Calculated properties

1. Ca2Pd6P3 (P-62m, hexagonal): DFT-r2SCAN unscreened intraband plasma energy 2.99 eV, lowest of the three principal unscreened plasma energies 2.64 eV, lowest plasmon energy 11.62 eV, LSPR quality factor −ε′/ε″ (λ = 633 nm) 0.02, percentage of solar radiation absorbed by an opaque slab 45 %, T_lum (film thickness 10 nm) 25 %
2. Mg3Ga2Sn (P4/mmm, tetragonal): DFT-r2SCAN unscreened intraband plasma energy 9.68 eV, lowest of the three principal unscreened plasma energies 8.30 eV, lowest plasmon energy 13.01 eV, LSPR quality factor −ε′/ε″ (λ = 633 nm) 0.68, percentage of solar radiation absorbed by an opaque slab 16 %, T_lum (film thickness 10 nm) 21 %
3. Sr2Pt4CuAs3 (P-4m2): DFT-r2SCAN unscreened intraband plasma energy 4.17 eV, lowest of the three principal unscreened plasma energies 3.31 eV, lowest plasmon energy 13.71 eV, percentage of solar radiation absorbed by an opaque slab 49 %, T_lum (film thickness 10 nm) 34 %, width of the photon-energy range with hyperbolic dispersion 0.00 eV
4. La3Au2Sn4 (C2/m, monoclinic): DFT-r2SCAN unscreened intraband plasma energy 2.50 eV, lowest of the three principal unscreened plasma energies 1.97 eV, lowest plasmon energy 12.21 eV, percentage of solar radiation absorbed by an opaque slab 49 %, T_lum (film thickness 10 nm) 28 %, width of the photon-energy range with hyperbolic dispersion 0.00 eV
5. V4Mo3Sn (P4/mmm, tetragonal): DFT-r2SCAN unscreened intraband plasma energy 3.06 eV, lowest of the three principal unscreened plasma energies 2.75 eV, lowest plasmon energy 17.93 eV, percentage of solar radiation absorbed by an opaque slab 38 %, T_lum (film thickness 10 nm) 15 %, width of the photon-energy range with hyperbolic dispersion 0.00 eV
6. Sr2AuAl3 (Fmmm, orthorhombic): DFT-r2SCAN unscreened intraband plasma energy 3.76 eV, lowest of the three principal unscreened plasma energies 2.96 eV, lowest plasmon energy 2.57 eV, optical transparency window width ΔE above the plasmon 0.00 eV, LSPR quality factor −ε′/ε″ (λ = 633 nm) 1.5, percentage of solar radiation absorbed by an opaque slab 36 %
7. Y2AlSn2 (P4/mbm): DFT-r2SCAN unscreened intraband plasma energy 3.26 eV, lowest plasmon energy 14.02 eV, percentage of solar radiation absorbed by an opaque slab 44 %, T_lum (film thickness 10 nm) 17 %, width of the photon-energy range with hyperbolic dispersion 0.00 eV, avg. Im ε_inter for λ from 800 to 2500 nm 29
8. Nd2ReC2 (Pnma): DFT-r2SCAN unscreened intraband plasma energy 2.42 eV, lowest of the three principal unscreened plasma energies 1.95 eV, lowest plasmon energy 15.41 eV, percentage of solar radiation absorbed by an opaque slab 53 %, T_lum (film thickness 10 nm) 31 %, width of the photon-energy range with hyperbolic dispersion 0.00 eV
9. Y2AuSe (Cmcm, orthorhombic): DFT-r2SCAN unscreened intraband plasma energy 3.33 eV, lowest of the three principal unscreened plasma energies 1.84 eV, lowest plasmon energy 14.25 eV, LSPR quality factor −ε′/ε″ (λ = 633 nm) 0.37, percentage of solar radiation absorbed by an opaque slab 48 %, T_lum (film thickness 10 nm) 51 %
10. MgAg6Al5 (Cmmm): DFT-r2SCAN unscreened intraband plasma energy 6.57 eV, lowest of the three principal unscreened plasma energies 6.37 eV, lowest plasmon energy 11.40 eV, LSPR quality factor −ε′/ε″ (λ = 633 nm) 1.1, percentage of solar radiation absorbed by an opaque slab 22 %, T_lum (film thickness 10 nm) 23 %
11. CaPd2Sn (R-3m, rhombohedral): DFT-r2SCAN unscreened intraband plasma energy 6.46 eV, lowest of the three principal unscreened plasma energies 5.01 eV, lowest plasmon energy 10.98 eV, LSPR quality factor −ε′/ε″ (λ = 633 nm) 0.81, percentage of solar radiation absorbed by an opaque slab 35 %
12. EuNi2Si2 (I4/mmm): DFT-r2SCAN unscreened intraband plasma energy 3.98 eV, lowest of the three principal unscreened plasma energies 3.41 eV, lowest plasmon energy 16.57 eV, LSPR quality factor −ε′/ε″ (λ = 633 nm) 0.33, percentage of solar radiation absorbed by an opaque slab 41 %, T_lum (film thickness 10 nm) 47 %
13. Mg8Au2Al (Imm2, orthorhombic): DFT-r2SCAN unscreened intraband plasma energy 5.59 eV, lowest of the three principal unscreened plasma energies 5.35 eV, lowest plasmon energy 11.26 eV, LSPR quality factor −ε′/ε″ (λ = 633 nm) 0.46, percentage of solar radiation absorbed by an opaque slab 27 %, T_lum (film thickness 10 nm) 14 %
14. TiNb3Ga2 (Cmmm): DFT-r2SCAN unscreened intraband plasma energy 3.74 eV, lowest of the three principal unscreened plasma energies 3.14 eV, lowest plasmon energy 18.65 eV, percentage of solar radiation absorbed by an opaque slab 39 %, T_lum (film thickness 10 nm) 21 %, width of the photon-energy range with hyperbolic dispersion 0.00 eV
15. MgHfRh2 (P4/mmm, tetragonal): DFT-r2SCAN unscreened intraband plasma energy 2.90 eV, lowest of the three principal unscreened plasma energies 2.79 eV, lowest plasmon energy 14.61 eV, LSPR quality factor −ε′/ε″ (λ = 633 nm) 0.06, percentage of solar radiation absorbed by an opaque slab 43 %, T_lum (film thickness 10 nm) 26 %
16. Ag3ZnGa6 (P-3m1): DFT-r2SCAN unscreened intraband plasma energy 7.42 eV, lowest of the three principal unscreened plasma energies 5.77 eV, lowest plasmon energy 12.28 eV, LSPR quality factor −ε′/ε″ (λ = 633 nm) 1.3, percentage of solar radiation absorbed by an opaque slab 17 %, T_lum (film thickness 10 nm) 13 %
17. ZrNiAs (P-6m2, hexagonal): DFT-r2SCAN unscreened intraband plasma energy 4.19 eV, lowest of the three principal unscreened plasma energies 4.02 eV, lowest plasmon energy 17.47 eV, percentage of solar radiation absorbed by an opaque slab 52 %, T_lum (film thickness 10 nm) 28 %, width of the photon-energy range with hyperbolic dispersion 0.00 eV
18. Ti2CoAg (P4/mmm, tetragonal): DFT-r2SCAN unscreened intraband plasma energy 4.25 eV, lowest of the three principal unscreened plasma energies 3.78 eV, lowest plasmon energy 12.96 eV, LSPR quality factor −ε′/ε″ (λ = 633 nm) 0.01, percentage of solar radiation absorbed by an opaque slab 43 %, T_lum (film thickness 10 nm) 29 %
19. BaPdGe (P213, cubic): DFT-r2SCAN unscreened intraband plasma energy 2.14 eV, lowest plasmon energy 9.93 eV, percentage of solar radiation absorbed by an opaque slab 50 %, T_lum (film thickness 10 nm) 26 %, avg. Im ε_inter for λ from 800 to 2500 nm 26
20. Mg2ZrNbN4 (P2/m): DFT-r2SCAN unscreened intraband plasma energy 3.98 eV, lowest of the three principal unscreened plasma energies 2.94 eV, lowest plasmon energy 1.65 eV, optical transparency window width ΔE above the plasmon 0.93 eV, percentage of solar radiation absorbed by an opaque slab 63 %, T_lum (film thickness 10 nm) 87 %
21. Y3Zn3Al (C2/m, monoclinic): DFT-r2SCAN unscreened intraband plasma energy 2.63 eV, lowest of the three principal unscreened plasma energies 2.13 eV, lowest plasmon energy 12.90 eV, LSPR quality factor −ε′/ε″ (λ = 633 nm) 0.54, percentage of solar radiation absorbed by an opaque slab 40 %, T_lum (film thickness 10 nm) 39 %
22. Ru3Ir (Pmm2, orthorhombic): DFT-r2SCAN unscreened intraband plasma energy 8.30 eV, lowest of the three principal unscreened plasma energies 8.04 eV, lowest plasmon energy 10.61 eV, percentage of solar radiation absorbed by an opaque slab 28 %, T_lum (film thickness 10 nm) 6 %, width of the photon-energy range with hyperbolic dispersion 0.00 eV
23. CaPtBi (Pnma): DFT-r2SCAN unscreened intraband plasma energy 3.39 eV, lowest of the three principal unscreened plasma energies 2.81 eV, lowest plasmon energy 12.02 eV, percentage of solar radiation absorbed by an opaque slab 51 %, T_lum (film thickness 10 nm) 28 %, width of the photon-energy range with hyperbolic dispersion 0.00 eV
24. SrGa2Ge (Pnma, orthorhombic): DFT-r2SCAN unscreened intraband plasma energy 2.79 eV, lowest of the three principal unscreened plasma energies 1.64 eV, lowest plasmon energy 12.79 eV, LSPR quality factor −ε′/ε″ (λ = 633 nm) 0.03, percentage of solar radiation absorbed by an opaque slab 41 %, T_lum (film thickness 10 nm) 20 %
25. FePd4Ag (Pmmm, orthorhombic): DFT-r2SCAN unscreened intraband plasma energy 5.42 eV, lowest of the three principal unscreened plasma energies 4.87 eV, LSPR quality factor −ε′/ε″ (λ = 633 nm) 0.58, percentage of solar radiation absorbed by an opaque slab 32 %, T_lum (film thickness 10 nm) 21 %, width of the photon-energy range with hyperbolic dispersion 0.00 eV
26. YSc2Pd9 (P4/mmm, tetragonal): DFT-r2SCAN unscreened intraband plasma energy 4.49 eV, lowest of the three principal unscreened plasma energies 4.38 eV, lowest plasmon energy 9.28 eV, percentage of solar radiation absorbed by an opaque slab 48 %, T_lum (film thickness 10 nm) 13 %, width of the photon-energy range with hyperbolic dispersion 0.00 eV
27. Ti4C2BiSb (P-6m2, hexagonal): DFT-r2SCAN unscreened intraband plasma energy 4.83 eV, lowest of the three principal unscreened plasma energies 2.63 eV, lowest plasmon energy 16.45 eV, LSPR quality factor −ε′/ε″ (λ = 633 nm) 0.23, percentage of solar radiation absorbed by an opaque slab 42 %, T_lum (film thickness 10 nm) 31 %
28. ZrIr2Pd (P4/mmm, tetragonal): DFT-r2SCAN unscreened intraband plasma energy 5.60 eV, lowest of the three principal unscreened plasma energies 5.03 eV, lowest plasmon energy 13.27 eV, percentage of solar radiation absorbed by an opaque slab 41 %, T_lum (film thickness 10 nm) 18 %, width of the photon-energy range with hyperbolic dispersion 0.00 eV
29. Ca3Ir2B (C2/c, monoclinic): DFT-r2SCAN unscreened intraband plasma energy 3.34 eV, lowest of the three principal unscreened plasma energies 2.07 eV, lowest plasmon energy 10.93 eV, LSPR quality factor −ε′/ε″ (λ = 633 nm) 0.21, percentage of solar radiation absorbed by an opaque slab 51 %
30. Sr4GaAl3 (Pmm2): DFT-r2SCAN unscreened intraband plasma energy 2.82 eV, lowest of the three principal unscreened plasma energies 1.92 eV, lowest plasmon energy 10.15 eV, LSPR quality factor −ε′/ε″ (λ = 633 nm) 0.11, percentage of solar radiation absorbed by an opaque slab 51 %, T_lum (film thickness 10 nm) 40 %
31. WNi2Cu (P4/mmm, tetragonal): DFT-r2SCAN unscreened intraband plasma energy 5.57 eV, lowest of the three principal unscreened plasma energies 5.13 eV, lowest plasmon energy 13.32 eV, LSPR quality factor −ε′/ε″ (λ = 633 nm) 0.44, percentage of solar radiation absorbed by an opaque slab 34 %, T_lum (film thickness 10 nm) 22 %
32. Ti6ZnTe2 (P-62m, hexagonal): DFT-r2SCAN unscreened intraband plasma energy 1.55 eV, lowest of the three principal unscreened plasma energies 1.33 eV, lowest plasmon energy 17.60 eV, LSPR quality factor −ε′/ε″ (λ = 633 nm) 0.01, percentage of solar radiation absorbed by an opaque slab 43 %, T_lum (film thickness 10 nm) 25 %